Crystal & Space group & Theory & Atomic volume [Å³ per atom] \\
\hline
tetragonal LaIrGe3 & I4mm & r²SCAN & 20.0 \\